{"compound": "tetragonal Mg2Ni5AlB2", "space_group": "P4/mbm", "method": "r²SCAN", "mean Mg Bader volume [Å^3]": 5.1, "mean Ni Bader volume [Å^3]": 14.8, "mean Al Bader volume [Å^3]": 7.5, "mean B Bader volume [Å^3]": 8.7}
{"compound": "monoclinic C2H8Cl3CuN", "space_group": "C2/c", "method": "r2SCAN+rVV10", "mean N Bader volume [Å^3]": 10.3, "mean H Bader volume [Å^3]": 5.4, "mean Cu Bader volume [Å^3]": 11.7, "mean C Bader volume [Å^3]": 9.6, "mean Cl Bader volume [Å^3]": 29.5}
{"compound": "orthorhombic Fe3PdP2", "space_group": "Pmc2_1", "method": "r²SCAN", "mean Fe Bader volume [Å^3]": 9.9, "mean Pd Bader volume [Å^3]": 14.5, "mean P Bader volume [Å^3]": 13.5}
{"compound": "trigonal MgCoTeO6", "space_group": "P-31c", "method": "r2SCAN+U", "mean Mg Bader volume [Å^3]": 5.0, "mean Co Bader volume [Å^3]": 6.5, "mean Te Bader volume [Å^3]": 8.4, "mean O Bader volume [Å^3]": 12.5}
{"compound": "orthorhombic LaZrO2N", "space_group": "Pnma", "method": "r²SCAN", "mean La Bader volume [Å^3]": 18.7, "mean Zr Bader volume [Å^3]": 10.2, "mean O Bader volume [Å^3]": 13.2, "mean N Bader volume [Å^3]": 15.2}
{"compound": "tetragonal Zr2MnGa2", "space_group": "P4/mbm", "method": "r²SCAN", "mean Zr Bader volume [Å^3]": 16.2, "mean Mn Bader volume [Å^3]": 17.6, "mean Ga Bader volume [Å^3]": 21.0}
{"compound": "triclinic Ag2NiGeS4", "space_group": "P1", "method": "r²SCAN", "mean Ag Bader volume [Å^3]": 21.3, "mean Ni Bader volume [Å^3]": 13.0, "mean Ge Bader volume [Å^3]": 13.2, "mean S Bader volume [Å^3]": 24.4}
{"compound": "monoclinic Na2TlNp3Te6", "space_group": "C2/m", "method": "r2SCAN+rVV10", "mean Na Bader volume [Å^3]": 10.8, "mean Tl Bader volume [Å^3]": 30.3, "mean Np Bader volume [Å^3]": 24.0, "mean Te Bader volume [Å^3]": 47.4}
{"compound": "orthorhombic LiAc2HS3", "space_group": "Immm", "method": "r²SCAN", "mean Li Bader volume [Å^3]": 3.2, "mean Ac Bader volume [Å^3]": 24.0, "mean H Bader volume [Å^3]": 12.4, "mean S Bader volume [Å^3]": 28.9}
{"compound": "rhombohedral Ce2SeCl2F2", "space_group": "R-3m", "method": "r2SCAN+rVV10", "mean Ce Bader volume [Å^3]": 18.6, "mean Se Bader volume [Å^3]": 30.7, "mean Cl Bader volume [Å^3]": 30.9, "mean F Bader volume [Å^3]": 11.7}
{"compound": "orthorhombic SrTeSe2", "space_group": "Pmn2_1", "method": "r2SCAN+rVV10", "mean Sr Bader volume [Å^3]": 20.2, "mean Te Bader volume [Å^3]": 33.9, "mean Se Bader volume [Å^3]": 35.8}
{"compound": "LaAg9Zn3", "space_group": "C2/m", "method": "r²SCAN", "mean La Bader volume [Å^3]": 22.4, "mean Ag Bader volume [Å^3]": 19.0, "mean Zn Bader volume [Å^3]": 14.1}
{"compound": "Cr2P5O16", "space_group": "P2/c", "method": "r2SCAN+U", "mean Cr Bader volume [Å^3]": 7.1, "mean P Bader volume [Å^3]": 2.8, "mean O Bader volume [Å^3]": 15.7}
{"compound": "tetragonal Sc4Ir3Ga", "space_group": "P4/mmm", "method": "r²SCAN", "mean Sc Bader volume [Å^3]": 9.9, "mean Ir Bader volume [Å^3]": 25.6, "mean Ga Bader volume [Å^3]": 19.9}
{"compound": "monoclinic Cu2ScTe3", "space_group": "P2_1/m", "method": "r2SCAN+rVV10", "mean Cu Bader volume [Å^3]": 14.6, "mean Sc Bader volume [Å^3]": 11.4, "mean Te Bader volume [Å^3]": 37.2}
{"compound": "Tl3Bi2NpSe6", "space_group": "C2/m", "method": "r2SCAN+rVV10", "mean Tl Bader volume [Å^3]": 30.7, "mean Bi Bader volume [Å^3]": 24.0, "mean Np Bader volume [Å^3]": 22.4, "mean Se Bader volume [Å^3]": 32.4}
{"compound": "BaMg3Pb2", "space_group": "C2/m", "method": "r²SCAN", "mean Ba Bader volume [Å^3]": 31.8, "mean Mg Bader volume [Å^3]": 10.9, "mean Pb Bader volume [Å^3]": 57.9}
{"compound": "tetragonal BaMnBr4", "space_group": "I4_1/amd", "method": "r2SCAN+U+rVV10", "mean Ba Bader volume [Å^3]": 27.3, "mean Mn Bader volume [Å^3]": 15.1, "mean Br Bader volume [Å^3]": 42.8}
{"compound": "monoclinic LiBi2PaO6", "space_group": "P2_1/c", "method": "r²SCAN", "mean Li Bader volume [Å^3]": 3.8, "mean Bi Bader volume [Å^3]": 20.7, "mean Pa Bader volume [Å^3]": 16.0, "mean O Bader volume [Å^3]": 16.1}
{"compound": "tetragonal BaPt2Ge2", "space_group": "I4/mmm", "method": "r²SCAN", "mean Ba Bader volume [Å^3]": 24.3, "mean Pt Bader volume [Å^3]": 25.0, "mean Ge Bader volume [Å^3]": 16.7}
{"compound": "CsRbC2", "space_group": "Pnma", "method": "r²SCAN", "mean Cs Bader volume [Å^3]": 40.8, "mean Rb Bader volume [Å^3]": 28.9, "mean C Bader volume [Å^3]": 23.8}
{"compound": "orthorhombic CaCuSn4", "space_group": "Cmcm", "method": "r²SCAN", "mean Ca Bader volume [Å^3]": 15.4, "mean Cu Bader volume [Å^3]": 16.2, "mean Sn Bader volume [Å^3]": 29.7}
{"compound": "NaMgInCl6", "space_group": "P-31c", "method": "r2SCAN+rVV10", "mean Na Bader volume [Å^3]": 9.4, "mean Mg Bader volume [Å^3]": 5.5, "mean In Bader volume [Å^3]": 13.4, "mean Cl Bader volume [Å^3]": 31.2}
{"compound": "monoclinic Cu5Au2Zn4", "space_group": "C2/m", "method": "r²SCAN", "mean Cu Bader volume [Å^3]": 12.2, "mean Au Bader volume [Å^3]": 19.0, "mean Zn Bader volume [Å^3]": 12.1}